PET-OMAD-S (machine-learned potential) predicts that strontium calcium lead telluride (Sr2CaPbTe4) in P2/m, #10 has a unit cell volume of 274.7 Å³, a number of formula units Z of 1 and a volume per atom of 34.34 Å³.

SevenNet-l3i5 (machine-learned potential) gives yttrium indium oxide (YIn5O9) in Cm, #8 a conventional cell volume of 391.4 Å³ and a number of formula units Z of 2.

rev-vdW-DF2 gives MgSn5O6 in P4mm a cell volume of 215.1 Å³, a number of formula units Z of 1 and a volume per atom of 17.93 Å³.

LDA gives cesium bisulfide in P21/m, #11 a volume of the conventional unit cell (Z = 2) of 162.0 Å³.

r²SCAN+rVV10 gives Ce2 I2 Si1 in P-3m1, #164 a unit cell volume (5 atoms) of 180.7 Å³ and a volume per atom of 36.13 Å³.

r2SCAN predicts that KMnInAs2 in P3m1 has a unit-cell volume of 133.1 Å³ and a number of formula units Z of 1.

r²SCAN+rVV10 gives strontium palladium telluride (SrPdTe) in I41md, #109 a volume of the unit cell (Z = 4) of 321.4 Å³.

PBEsol gives EuNi2Si2 in I4/mmm a volume of the conventional unit cell (10 atoms) of 151.2 Å³.

PBE+D3(BJ) predicts that ordered AlSe0.5S0.5 in Cm, #8 has a conventional cell volume of 552.1 Å³ and a number of atoms in the cell of 24.

r2SCAN gives FeCoMn intermetallic in Pnma, #62 a unit cell volume (Z = 4) of 120.1 Å³.

MACE-MPA-0 (machine-learned potential) predicts that Pb2CGe in P63mc has a volume of the conventional unit cell of 200.3 Å³ and a number of formula units Z of 2.

vdW-DF2 predicts that magnesium cadmium zinc selenide (MgCd3Zn2Se6) in P1, #1 has a volume of the unit cell of 349.8 Å³ and a number of atoms in the cell of 12.

r2SCAN predicts that ZnZr3 intermetallic in P63/mmc, #194 has a unit-cell volume (Z = 2) of 164.6 Å³.

r2SCAN gives MnP-type tungsten monophosphide in Pnma, #62 a volume of the conventional unit cell of 116.3 Å³, a number of atoms in the cell of 8 and a volume per atom of 14.54 Å³.

AM05 predicts that zirconium niobium carbide (ZrNb2C2) in Immm, #71 has a unit cell volume (10 atoms) of 138.9 Å³.

MACE-MPA-0 (machine-learned potential) gives IrCoPb2 intermetallic in P4/mmm, #123 a volume of the unit cell of 75.60 Å³ and a number of atoms in the cell of 4.

r2SCAN gives KCu4TeS2 in P4/mmm a cell volume of 151.0 Å³ and a number of atoms in the cell of 8.

PET-OMat-S (machine-learned potential) predicts that PtSn4 intermetallic in Ccce, #68 has a unit cell volume (Z = 4) of 496.8 Å³ and a volume per atom of 24.84 Å³.

r²SCAN+rVV10 gives yttrium nickel indium silicide (Y4Ni2InSi4) in C2/m, #12 a conventional cell volume of 415.8 Å³ and a number of formula units Z of 2.

LDA gives metacinnabar (mercury(II) sulfide) a unit cell volume (Z = 4) of 197.7 Å³ and a volume per atom of 24.71 Å³.

r2SCAN predicts that strontium vanadium oxide (Sr8V6O19) in Amm2, #38 has a unit cell volume (Z = 2) of 837.5 Å³.

r2SCAN gives InAlN2 in Pmc21 a unit cell volume of 102.1 Å³ and a number of formula units Z of 2.

r²SCAN+rVV10 predicts that Os1 S1 Te1 in Pbca, #61 has a volume of the unit cell (Z = 8) of 449.5 Å³.

PET-MAD-S 1.6+D3(BJ) (machine-learned potential) gives Ag2 In4 Li1 Na1 S8 in C2, #5 a cell volume (32 atoms) of 774.7 Å³.